{"compound": "MnTi(PO4)2", "space_group": "R3", "method": "r2SCAN+U", "elastic constant (C15) [GPa]": -1.3}
{"compound": "cubic BeRh2O4", "space_group": "Fd-3m, no. 227", "method": "DFT-r2SCAN", "electronic permittivity by r2SCAN": 6.96}
{"compound": "hexagonal BaAsN", "space_group": "P-6m2, no. 187", "method": "r2SCAN+rVV10", "electrons per atom (filled shells, N 2p)": 3.2, "band centre from the valence band top (filled shells, N 2p) [eV]": -7.99}
{"compound": "SrLaMnSnO6", "space_group": "P1", "method": "r2SCAN+U and HSE06", "remark": "signs depend on the cell's orientation", "piezoelectric strain coefficient (d31) [pC/N]": 0.7, "piezoelectric strain coefficient (d32) [pC/N]": -0.4, "piezoelectric strain coefficient (d33) [pC/N]": -0.2, "piezoelectric strain coefficient (d34) [pC/N]": -0.2, "piezoelectric strain coefficient (d35) [pC/N]": 1.5, "piezoelectric strain coefficient (d36) [pC/N]": 0.1}
{"compound": "cubic NbCo4Ir", "space_group": "F-43m, no. 216", "method": "DFT-HSE06", "theoretical band gap [eV]": 0.00}
{"compound": "CrB-type tantalum monoboride", "system": "under biaxial strain of +1.6% in the (001) plane, other dimensions fixed", "method": "DFT-PBEsol", "remark": "without LO-TO splitting", "highest zone-center phonon frequency [cm⁻¹]": 612}
{"compound": "CaYAgTe3", "space_group": "P21/m", "method": "r2SCAN+rVV10 shifted to the HSE06 gap", "theoretical onset above band gap [eV]": 0.72, "onset of direct absorption at 10 per μm [eV]": 2.69, "direct absorption at 589 nm [per μm]": 1.6, "efficiency of an ideal solar cell 0.5 μm thick by direct absorption [%]": 17.5}
{"compound": "CaBi2Ta2O9", "space_group": "Cmc21", "system": "temperature: 300, mass of: Ca, mass: 87.6", "method": "Boltzmann equation in r2SCAN, with Ca's mass set to 87.6", "share of the lattice thermal conductivity that is tunnelling between modes at 300 K by the Boltzmann equation in r2SCAN, with one element's mass changed [%]": 41.00, "share of the heat-carrying phonons' scattering that is by four-phonon collisions at 300 K by the Boltzmann equation in r2SCAN, with one element's mass changed [%]": 16.0, "free path beyond which half of the heat is carried at 300 K by the Boltzmann equation in r2SCAN, with one element's mass changed [nm]": 1.9, "lattice thermal conductivity along a at 300 K by the Boltzmann equation in r2SCAN, with one element's mass changed [W/(m K)]": 0.82, "lattice thermal conductivity along b at 300 K by the Boltzmann equation in r2SCAN, with one element's mass changed [W/(m K)]": 1.79, "lattice thermal conductivity along c at 300 K by the Boltzmann equation in r2SCAN, with one element's mass changed [W/(m K)]": 1.88}